Cd5Te4S (R3m), electrons by HSE06 + SOC → max. power factor/τ (T = 300 K) 1.3 ×10¹⁰ W/(m K² s), max. power factor/τ (T = 600 K) 3.6 ×10¹⁰ W/(m K² s), max. power factor/τ (T = 900 K) 6.0 ×10¹⁰ W/(m K² s)
Li2PbSiS4 (I-42m) by r2SCAN meta-GGA → m_e* 0.49 m₀
PdInF6 (P-1) by r2SCAN and HSE06 → static dielectric constant κ 5.9
IrGe2 (C2/m) by r2SCAN meta-GGA → N(E_F) 0.32 per eV per atom
La2Pt4Zn3Ge (P-4m2) by r2SCAN meta-GGA → DOS at the Fermi level (SOC included) 0.51 per eV per atom
NaVO2F2 (P2_1) by r2SCAN + SOC → valence-band spin splitting Δ_v 0.00 meV, conduction-electron spin splitting 0.00 meV
NaTlCdF6 (P4_2nm) by r2SCAN meta-GGA → F 2p orbital occupancy per atom 5.7, F 2p-band center vs. VBM (occupied states) -1.53 eV
V3Si (P4_2/n) by r2SCAN meta-GGA → maximum atomic magnetic moment μ_max 0.52 Bohr magnetons, μ_0M 0.00 T, magnitude of the spin polarization at the Fermi level 0.00 %, E(lowest non-FM order) − E(FM) -11 meV per magnetic atom
Rb3Nb6SBr17 (C2/c) by HSE06 hybrid DFT → calculated band-gap energy 0.83 eV
Sr4La4Al6HfWO24 (C2/m) by r2SCAN meta-GGA → G-modulus 111 GPa, elastic modulus 279 GPa
a-ZrAlSiOx (Zr:Al:Si = 75:13:12) by r2SCAN+rVV10 (remark: a learned potential made the glass) → volumetric mass density 4.93 g/cc
Rb2KEuF6 (P2_1/c) by r2SCAN meta-GGA → site-resolved magnetic moment (Eu) 5.87 Bohr magnetons
K2Tl2MnCl6 (C2/m) by r2SCAN+U+rVV10 → volume 30.3 Å^3/atom
Zn2SeS (R3m), Vac_Zn, 3a site (0, 0, 0.49), most favorable growth conditions for the defect by r2SCAN with HSE06 band edges → formation energy (charge +2, Fermi level at VBM) 2.23 eV, formation energy (charge -1, Fermi level at VBM) 2.67 eV, formation energy (charge -2, Fermi level at VBM) 3.62 eV
Ti3Zn (Pm-3n) by r2SCAN meta-GGA → average Bader charge of Ti 0.57 e, average Bader charge of Zn -1.71 e
W2Co8NiGa (P3m1) by PBEsol+DMFT → largest long-lived d-shell local moment in the paramagnetic state 0.683 Bohr magnetons, largest instantaneous d-electron local moment 1.549 Bohr magnetons, quasiparticle mass enhancement 1/Z 1.608
Zr4Pd7Ga6 (Im-3m) by r2SCAN meta-GGA → elastic constant C11 224 GPa, elastic constant C12 114 GPa, elastic constant C44 83.1 GPa
C16H16Cl2GaNO3 (P-1) by r2SCAN+rVV10 → E above hull 261 meV per atom, atomization energy per atom 4.83 eV/atom, crystal density 1.73 g/cc
Al2BAs3 (P3m1), [0001] axis strained uniaxially by +0.5% by DFT-LDA → volume 19.4 Å^3/atom
V2Rh2C (R-3m) by r2SCAN meta-GGA → d_NN(V–C) 1.99 Å, d_NN(V–Rh) 2.59 Å
LiCaAl3N4 (I41/a) by r2SCAN meta-GGA → elastic constant C16 -6.3 GPa
RbLuZnF6 (Imma) by PBE0, of the electrons alone, at long wavelengths → birefringence magnitude 0.019, refractive index 1.388
nickel disilicide (111)/1L-HfS2 by r2SCAN+rVV10 with HSE06 band edges (remark: this method failed a lab check: a barrier's change between two contacts, against spectra) → n-SBH 0.337 eV, p-SBH 1.717 eV
Rb2PdPtO4 (Amm2), biaxial ε_∥ = +2.4%, (100) plane by r2SCAN meta-GGA → DOS near E_F (about ±0.2 eV) 0.747 states/eV per atom, total energy per atom referenced to zero strain 3.783 meV per atom, average of the two in-plane principal stresses (tension taken as positive) 1.331 GPa